First-principles data

Formula, Symmetry, Case, Method, Formation enthalpy [eV per atom], experiment
Rb3TlAt4, I4/mmm, -, r2SCAN+rVV10, -1.3, -
Fr2SnCl4, I4/mmm, -, HSE06, -1.6, -
ZrTaMo2Ge2, P4mm, -, PBEsol, -0.4, -
Ag2HgGeS4, I-42m, -, vdW-DF, -0.4, -
W5S7Se3, Cm, "sheet, number of layers: 1", r2SCAN+D3(BJ), -0.8, -
zinc-blende ZnO, -, -, r2SCAN, -1.6, "ZnO (P63mc): formation enthalpy = -348 kJ/mol, or -1.8 eV/atom (298 K)"
La16Al13, P-62m, -, PBEsol, -0.3, -
copper(I) sulfate, Fddd, -, r2SCAN+rVV10, -1.0, formation enthalpy = -748 kJ/mol (298.15 K)